DFT results

Ti8Co2ZnC8 in I4/mmm (double counting: fixed, bands: r2scan, kelvin: 600) was studied in r2SCAN+DMFT at 600 K with a fixed double counting, where its magnetic ions' share of the states at the poorer edge of the gap by DMFT, taken as 0 if there is no gap or a wide band sets it equals 0.00 %.

Within r²SCAN, Fe6RuRh in Pmma is found to have a bulk modulus of 196 GPa.